r2SCAN+SOC gives p-type transport in pyrite-type NiP2 (remark: The undoped crystal's own electrons and holes change the coefficient by 10 μV/K or more up to 10²⁰ per cm³ at 300 K, up to 10²⁰ at 600 K and up to 10²¹ at 900 K, and the second set's often at heavier doping and lower temperature too. Those values hang on the overlap, and on giving electrons and holes the same relaxation time. r2SCAN can close a real gap. HSE06 gives these bands no gap) a highest power factor normalised by the relaxation time at 300 K of 27 ×10¹⁰ W/(m K² s), a highest power factor normalised by the relaxation time at 600 K of 89 ×10¹⁰ W/(m K² s) and a highest power factor normalised by the relaxation time at 900 K of 140 ×10¹⁰ W/(m K² s).

HSE06+SOC predicts that electrons in SiAs4Se8 in F-43m has a highest power factor normalised by the relaxation time at 300 K of 7.9 ×10¹⁰ W/(m K² s), a highest power factor normalised by the relaxation time at 600 K of 21 ×10¹⁰ W/(m K² s) and a highest power factor normalised by the relaxation time at 900 K of 35 ×10¹⁰ W/(m K² s).

HSE06+SOC predicts that electrons in ZrPtSi in Pnma has a highest power factor normalised by the relaxation time at 300 K of 3.1 ×10¹⁰ W/(m K² s), a highest power factor normalised by the relaxation time at 600 K of 9.8 ×10¹⁰ W/(m K² s) and a highest power factor normalised by the relaxation time at 900 K of 18 ×10¹⁰ W/(m K² s).

r2SCAN+SOC gives free carriers (electrons) in Cu2CdSiS4 in I-42m a highest power factor normalised by the relaxation time at 300 K of 1.9 ×10¹⁰ W/(m K² s), a highest power factor normalised by the relaxation time at 600 K of 5.1 ×10¹⁰ W/(m K² s) and a highest power factor normalised by the relaxation time at 900 K of 15 ×10¹⁰ W/(m K² s).

r2SCAN+SOC gives p-type transport in KPd2O3 in R-3m (remark: The undoped crystal's own electrons and holes change the coefficient by 10 μV/K or more up to 10¹⁹ per cm³ at 600 K and up to 10²⁰ at 900 K, and the second set's often at heavier doping and lower temperature too. Those values hang on the gap, and on giving electrons and holes the same relaxation time. r2SCAN usually makes a gap too narrow. HSE06 gives these bands a gap of 1.71 eV) a highest power factor normalised by the relaxation time at 300 K of 6.5 ×10¹⁰ W/(m K² s), a highest power factor normalised by the relaxation time at 600 K of 14 ×10¹⁰ W/(m K² s) and a highest power factor normalised by the relaxation time at 900 K of 24 ×10¹⁰ W/(m K² s).

r2SCAN+SOC predicts that free carriers (electrons) in Al7BN8 in Cm has a max. power factor/τ (Seebeck magnitude ≥ 100 μV/K, T = 900 K) of 15 ×10¹⁰ W/(m K² s).

HSE06+SOC predicts that electrons in Al4(P2S6)3 in C2 has a highest power factor normalised by the relaxation time at 300 K of 12 ×10¹⁰ W/(m K² s), a highest power factor normalised by the relaxation time at 600 K of 31 ×10¹⁰ W/(m K² s) and a highest power factor normalised by the relaxation time at 900 K of 46 ×10¹⁰ W/(m K² s).

HSE06+SOC predicts that p-type transport in K3(B12H12)Br in R-3m has a highest power factor normalised by the relaxation time at 300 K of 10 ×10¹⁰ W/(m K² s), a highest power factor normalised by the relaxation time at 600 K of 10 ×10¹⁰ W/(m K² s) and a highest power factor normalised by the relaxation time at 900 K of 9.2 ×10¹⁰ W/(m K² s).

HSE06+SOC predicts that p-type transport in P-phase Cu2MoS4 has a highest power factor normalised by the relaxation time at 300 K of 17 ×10¹⁰ W/(m K² s), a highest power factor normalised by the relaxation time at 600 K of 42 ×10¹⁰ W/(m K² s) and a highest power factor normalised by the relaxation time at 900 K of 61 ×10¹⁰ W/(m K² s).

HSE06+SOC gives electrons in Na5CuO2S in P4/mmm a max. power factor/τ (Seebeck magnitude ≥ 100 μV/K, T = 300 K) of 3.0 ×10¹⁰ W/(m K² s) and a max. power factor/τ (Seebeck magnitude ≥ 100 μV/K, T = 600 K) of 12 ×10¹⁰ W/(m K² s).

HSE06+SOC predicts that p-type transport in ordered Mg0.5Hg0.5Se0.5S0.5 in R3m has a highest power factor normalised by the relaxation time at 300 K of 5.3 ×10¹⁰ W/(m K² s), a highest power factor normalised by the relaxation time at 600 K of 17 ×10¹⁰ W/(m K² s) and a highest power factor normalised by the relaxation time at 900 K of 32 ×10¹⁰ W/(m K² s).

r2SCAN+SOC gives free carriers (electrons) in Ba3Sb2P in P-62m (remark: The undoped crystal's own electrons and holes change the coefficient by 10 μV/K or more up to 10¹⁸ per cm³ at 600 K and up to 10¹⁹ at 900 K, and the second set's often at heavier doping and lower temperature too. Those values hang on the gap, and on giving electrons and holes the same relaxation time. r2SCAN usually makes a gap too narrow. HSE06 gives these bands a gap of 0.62 eV) a highest power factor normalised by the relaxation time at 300 K of 18 ×10¹⁰ W/(m K² s), a highest power factor normalised by the relaxation time at 600 K of 44 ×10¹⁰ W/(m K² s) and a highest power factor normalised by the relaxation time at 900 K of 64 ×10¹⁰ W/(m K² s).

r2SCAN+SOC gives p-type transport in Ba3MgGe2 in Ibam (remark: The undoped crystal's own electrons and holes change the coefficient by 10 μV/K or more up to 10¹⁹ per cm³ at 600 K and up to 10²⁰ at 900 K, and the second set's often at heavier doping and lower temperature too. Those values, of which some even have their sign reversed, hang on the gap, and on giving electrons and holes the same relaxation time. r2SCAN usually makes a gap too narrow. HSE06 gives these bands a gap of 0.46 eV) a highest power factor normalised by the relaxation time at 300 K of 17 ×10¹⁰ W/(m K² s), a highest power factor normalised by the relaxation time at 600 K of 27 ×10¹⁰ W/(m K² s) and a highest power factor normalised by the relaxation time at 900 K of 31 ×10¹⁰ W/(m K² s).

r2SCAN+SOC gives p-type transport in ScF3 in P6/mmm a highest power factor normalised by the relaxation time at 300 K of 21 ×10¹⁰ W/(m K² s), a highest power factor normalised by the relaxation time at 600 K of 32 ×10¹⁰ W/(m K² s) and a highest power factor normalised by the relaxation time at 900 K of 37 ×10¹⁰ W/(m K² s).

r2SCAN+SOC gives electrons in ZnSiAsP in I212121 a max. power factor/τ (Seebeck magnitude ≥ 100 μV/K, T = 300 K) of 7.1 ×10¹⁰ W/(m K² s) and a max. power factor/τ (Seebeck magnitude ≥ 100 μV/K, T = 900 K) of 48 ×10¹⁰ W/(m K² s).

HSE06+SOC gives p-type transport in Au3NbTe2Se2 in Cmm2 a max. power factor/τ (Seebeck magnitude ≥ 100 μV/K, T = 300 K) of 2.2 ×10¹⁰ W/(m K² s) and a max. power factor/τ (Seebeck magnitude ≥ 100 μV/K, T = 600 K) of 17 ×10¹⁰ W/(m K² s).

HSE06+SOC predicts that p-type transport in Ca3SeS2 in P-3m1 has a highest power factor normalised by the relaxation time at 300 K of 4.2 ×10¹⁰ W/(m K² s), a highest power factor normalised by the relaxation time at 600 K of 13 ×10¹⁰ W/(m K² s) and a highest power factor normalised by the relaxation time at 900 K of 23 ×10¹⁰ W/(m K² s).

HSE06+SOC predicts that free carriers (electrons) in MgInGaF6 in P312 has a highest power factor normalised by the relaxation time at 300 K of 15 ×10¹⁰ W/(m K² s), a highest power factor normalised by the relaxation time at 600 K of 37 ×10¹⁰ W/(m K² s) and a highest power factor normalised by the relaxation time at 900 K of 56 ×10¹⁰ W/(m K² s).

r2SCAN+SOC gives p-type transport in KCu2NbS4 in Ama2 a highest power factor normalised by the relaxation time at 300 K of 14 ×10¹⁰ W/(m K² s), a highest power factor normalised by the relaxation time at 600 K of 26 ×10¹⁰ W/(m K² s) and a highest power factor normalised by the relaxation time at 900 K of 31 ×10¹⁰ W/(m K² s).

HSE06+SOC gives p-type transport in NaBr·2H2O in P21/c (remark: The holes are so heavy that they may hop rather than move in bands, which the calculation assumes) a highest power factor normalised by the relaxation time at 300 K of 3.3 ×10¹⁰ W/(m K² s), a highest power factor normalised by the relaxation time at 600 K of 3.2 ×10¹⁰ W/(m K² s) and a highest power factor normalised by the relaxation time at 900 K of 3.2 ×10¹⁰ W/(m K² s).

HSE06+SOC gives electrons in ZnInGaSe3S in P1 a max. power factor/τ (Seebeck magnitude ≥ 100 μV/K, T = 900 K) of 8.7 ×10¹⁰ W/(m K² s).

HSE06+SOC predicts that free carriers (electrons) in Cs2LiY(BH4)6 in Fm-3 has a highest power factor normalised by the relaxation time at 300 K of 24 ×10¹⁰ W/(m K² s), a highest power factor normalised by the relaxation time at 600 K of 42 ×10¹⁰ W/(m K² s) and a highest power factor normalised by the relaxation time at 900 K of 49 ×10¹⁰ W/(m K² s).

HSE06+SOC predicts that free carriers (electrons) in SrZn2As2 in P-3m1 has a max. power factor/τ (Seebeck magnitude ≥ 100 μV/K, T = 300 K) of 8.1 ×10¹⁰ W/(m K² s) and a max. power factor/τ (Seebeck magnitude ≥ 100 μV/K, T = 600 K) of 41 ×10¹⁰ W/(m K² s).

r2SCAN+SOC gives p-type transport in BaMoO4 in P21/m a highest power factor normalised by the relaxation time at 300 K of 19 ×10¹⁰ W/(m K² s), a highest power factor normalised by the relaxation time at 600 K of 31 ×10¹⁰ W/(m K² s) and a highest power factor normalised by the relaxation time at 900 K of 35 ×10¹⁰ W/(m K² s).

r2SCAN+SOC gives p-type transport in AlSiTe in R-3m (remark: The undoped crystal's own electrons and holes change the coefficient by 10 μV/K or more up to 10¹⁸ per cm³ at 900 K, and the second set's often at heavier doping and lower temperature too. Those values hang on the gap, and on giving electrons and holes the same relaxation time. r2SCAN usually makes a gap too narrow. HSE06 gives these bands a gap of 1.44 eV) a highest power factor normalised by the relaxation time at 300 K of 4.0 ×10¹⁰ W/(m K² s), a highest power factor normalised by the relaxation time at 600 K of 11 ×10¹⁰ W/(m K² s) and a highest power factor normalised by the relaxation time at 900 K of 18 ×10¹⁰ W/(m K² s).

HSE06+SOC predicts that electrons in PtGeSe3 in C2/m has a highest power factor normalised by the relaxation time at 300 K of 8.7 ×10¹⁰ W/(m K² s), a highest power factor normalised by the relaxation time at 600 K of 21 ×10¹⁰ W/(m K² s) and a highest power factor normalised by the relaxation time at 900 K of 33 ×10¹⁰ W/(m K² s).

r2SCAN+SOC predicts that p-type transport in Sr3Lu2O6 in I4/mmm has a highest power factor normalised by the relaxation time at 300 K of 10 ×10¹⁰ W/(m K² s), a highest power factor normalised by the relaxation time at 600 K of 22 ×10¹⁰ W/(m K² s) and a highest power factor normalised by the relaxation time at 900 K of 29 ×10¹⁰ W/(m K² s).

r2SCAN+SOC predicts that electrons in Sr5CaTe6 in C2/m has a highest power factor normalised by the relaxation time at 300 K of 10 ×10¹⁰ W/(m K² s), a highest power factor normalised by the relaxation time at 600 K of 27 ×10¹⁰ W/(m K² s) and a highest power factor normalised by the relaxation time at 900 K of 47 ×10¹⁰ W/(m K² s).

HSE06+SOC gives p-type transport in SrCa5O6 in C2/m a highest power factor normalised by the relaxation time at 300 K of 20 ×10¹⁰ W/(m K² s), a highest power factor normalised by the relaxation time at 600 K of 56 ×10¹⁰ W/(m K² s) and a highest power factor normalised by the relaxation time at 900 K of 79 ×10¹⁰ W/(m K² s).

r2SCAN+SOC gives p-type transport in BiZnInS4 in Imma (remark: The undoped crystal's own electrons and holes change the coefficient by 10 μV/K or more up to 10¹⁹ per cm³ at 900 K, and the second set's often at heavier doping and lower temperature too. Those values hang on the gap, and on giving electrons and holes the same relaxation time. r2SCAN usually makes a gap too narrow. HSE06 gives these bands a gap of 1.20 eV) a highest power factor normalised by the relaxation time at 300 K of 27 ×10¹⁰ W/(m K² s), a highest power factor normalised by the relaxation time at 600 K of 50 ×10¹⁰ W/(m K² s) and a highest power factor normalised by the relaxation time at 900 K of 65 ×10¹⁰ W/(m K² s).

HSE06+SOC predicts that free carriers (electrons) in TiGeTe6 in C2/m has a highest power factor normalised by the relaxation time at 300 K of 19 ×10¹⁰ W/(m K² s), a highest power factor normalised by the relaxation time at 600 K of 36 ×10¹⁰ W/(m K² s) and a highest power factor normalised by the relaxation time at 900 K of 41 ×10¹⁰ W/(m K² s).

r2SCAN+SOC predicts that p-type transport in forsterite (Mg2SiO4) has a highest power factor normalised by the relaxation time at 300 K of 7.1 ×10¹⁰ W/(m K² s), a highest power factor normalised by the relaxation time at 600 K of 14 ×10¹⁰ W/(m K² s) and a highest power factor normalised by the relaxation time at 900 K of 16 ×10¹⁰ W/(m K² s).